Simulation summary

Tl2MnCl6 [No. 225] by r2SCAN+U+rVV10 -> band center ε_3p − E_VBM of occupied Cl states -1.91 eV
Co2PuBr8 [No. 12] by r2SCAN+U+rVV10 -> band center ε_4p − E_VBM of occupied Br states -2.03 eV
Al2Te2IBr [No. 8] by r2SCAN+rVV10 -> band center ε_5p − E_VBM of occupied I states -1.57 eV, number of electrons in occupied 4p states per Br atom 5.4, band center ε_4p − E_VBM of occupied Br states -2.31 eV
CeS2I2 [P-1] by r2SCAN+rVV10 -> band center ε_5p − E_VBM of occupied I states -1.64 eV
Rb3Y2CrSe6 [C2/m] by r2SCAN+rVV10 -> band center ε_4p − E_VBM of occupied Se states -1.77 eV
Rb2PbS2 [P21/c] by r2SCAN+rVV10 -> band center ε_3p − E_VBM of occupied S states -1.34 eV
In6I5Br [No. 12] by r2SCAN+rVV10 -> band center ε_4p − E_VBM of occupied Br states -3.26 eV